DFT results

* Zr2Nb3Fe (space group R-3m, No. 166), Ru-on-Fe substitution, substituted fraction x = 1/4: r2SCAN DOS within ~0.4 eV of EF 0.861 states/eV per atom
* WReSSe3 (space group Pmn2_1, No. 31): vdW-DF3-opt1 DOS within ~0.4 eV of EF 0.365 states/eV per atom
* RhCo2Ni8 (space group C2/m), -2.4% biaxial strain in the (010) plane, other dimensions held: PBEsol DOS within ~0.4 eV of EF 1.304 states/eV per atom, spin polarisation of the electronic states near the Fermi level -48.34 %, largest single-site spin moment (m_max) 1.681 μB, average in-plane stress (tensile positive) -14.17 GPa
* Y8GaSe4S3 (space group R-3m, No. 166): LDA DOS within ~0.4 eV of EF 0.367 states/eV per atom
* Pt5Cu7 (space group C2/m, No. 12), neutral O at an interstitial site, 36-atom host supercell: HSE06 DOS within ~0.4 eV of EF 0.365 states/eV per atom
* Mg3Y2Cu (space group R-3m, No. 166): LDA DOS within ~0.4 eV of EF 0.949 states/eV per atom
* Y2CoPtC (space group P4/mmm): LDA DOS within ~0.4 eV of EF 0.496 states/eV per atom
* Hf4SSe4Te3 (space group P1, No. 1), neutral vacancy on the Se sublattice (site 2 of 4), 24-atom host supercell: r²SCAN+D3(BJ) DOS within ~0.4 eV of EF 0.310 states/eV per atom
* Pb5SnS5Te (space group P3m1, No. 156), (11-20) in-plane biaxial strain of -2%: rVV10 DOS within ~0.4 eV of EF 0.074 states/eV per atom
* TiVInC (space group P-3m1, No. 164), neutral vacancy on the Ti sublattice, 32-atom host supercell: v2-sregTM DOS within ~0.4 eV of EF 0.634 states/eV per atom
* V2PdAuS4 (space group P312, No. 149): MVS DOS within ~0.4 eV of EF 0.489 states/eV per atom
* NbNi2 (space group P6_3/mmc, No. 194), neutral vacancy on the Ni sublattice (site 1 of 2), 36-atom host supercell: SG4 DOS within ~0.4 eV of EF 1.325 states/eV per atom
* Nb3WSeTe7 (space group Cm, No. 8), As-on-Se substitution, substituted fraction x = 1/4: rMS-RPBEl (remark: doubtful: the cells may differ in a second way, such as a distortion that only some of them made, so their differences needn't come from the stated change) DOS within ~0.4 eV of EF 0.655 states/eV per atom
* V5S4 (space group I4/m, No. 87), Cl-on-S substitution, substituted fraction x = 1/12: r2SCAN DOS within ~0.4 eV of EF 0.619 states/eV per atom
* Fe6Co4PtNi (space group P4mm, No. 99), Ir-on-Co substitution (site 1 of 4), 25% Ir doping: PBEsol (remark: doubtful: it relaxed to a cell whose proportions differ from the given one's by over 8%) DOS within ~0.4 eV of EF 1.059 states/eV per atom, spin polarisation of the electronic states near the Fermi level -39.86 %, net μ_spin per cell 21.57 μB, largest single-site spin moment (m_max) 2.822 μB
* Mn3Pt (space group P-4m2, No. 115), (100)-plane biaxial strain: +4.5%, cell clamped out of plane: r2SCAN DOS within ~0.4 eV of EF 0.557 states/eV per atom, largest single-site spin moment (m_max) 3.626 μB [measured: unstrained Mn3Pt (phase not stated): ordered moment = 3 μB (for Mn, triangular structure, neutron diffraction)]
* Zr3GaN2 (space group P63/mmc): PBEsol DOS within ~0.4 eV of EF 0.443 states/eV per atom
* NbWCo4 (space group P-3m1, No. 164), Zr-on-Nb substitution, substituted fraction x = 1/6: OFR2 DOS within ~0.4 eV of EF 1.500 states/eV per atom
* Pd2BiSbAs2 (space group P21): LDA DOS within ~0.4 eV of EF 0.379 states/eV per atom
* Ta2AgBr12 (space group P-1, No. 2): vdW-DF3-opt2 DOS within ~0.4 eV of EF 0.367 states/eV per atom
* NbNiCuAl (space group F-43m, No. 216), neutral vacancy on the Nb sublattice, 32-atom host supercell: r2SCAN DOS within ~0.4 eV of EF 0.353 states/eV per atom
* HfTaNb2S8 (space group C2/m, No. 12), (100) in-plane biaxial strain of +3%: r²SCAN+D3(BJ) DOS within ~0.4 eV of EF 0.419 states/eV per atom, strain energy 21.11 meV per atom, average in-plane stress (tensile positive) 5.229 GPa
* HfZrTi2Si8 (space group Pm, No. 6): LAK DOS within ~0.4 eV of EF 0.257 states/eV per atom
* LaCr4Al8 (space group C2/m, No. 12): r2SCAN DOS within ~0.4 eV of EF 0.552 states/eV per atom, spin polarisation of the electronic states near the Fermi level -9.53 %, largest single-site spin moment (m_max) 1.206 μB